Simulation summary

When HfTa2Te6 (space group C2/m) is calculated with rev-vdW-DF2, the unit cell volume is 495.3 Å³ and the number of atoms in the cell is 18.
When UPb2 (space group Cmmm, no. 65) is calculated with SevenNet-0 (machine-learned potential), the volume of the conventional unit cell (12 atoms) is 336.6 Å³.
When NiTa7 (space group P4/mmm, no. 123) is calculated with SOGGA, the conventional cell volume is 133.4 Å³ and the number of atoms in the cell is 8.
When La2Mn2O7 (space group Fd-3m, no. 227) is calculated with r2SCAN+U, the unit cell volume is 1088 Å³ and the number of formula units Z is 8.